MoCoN2 (P63/mmc); SevenNet-0 (machine-learned potential); unit cell volume 78.36 Å³; number of formula units Z 2
PbCoNb (F-43m); SevenNet-0+D3(BJ) (machine-learned potential); unit cell volume 215.0 Å³; number of atoms in the cell 12
In4FeSi5 (P3m1); DFT-r2SCAN; unit cell volume (Z = 8) 1674 Å³
VCr4NaS8 (Cm); DFT-r2SCAN; unit cell volume 513.2 Å³; number of formula units Z 2
GaTlPAs (R3m); DFT-PBEsol; unit cell volume (hexagonal axes) 596.5 Å³; number of formula units Z 6
AlInBSb3 (Imm2); DFT-PBEsol; unit cell volume (Z = 2) 320.3 Å³
cubic zinc sulfide; PET-OMat-S (machine-learned potential); unit cell volume (Z = 4) 161.6 Å³; volume per atom 20.20 Å³
CaMn2Cl6 (C2/m); r²SCAN+rVV10; unit cell volume 433.4 Å³; number of atoms in the cell 18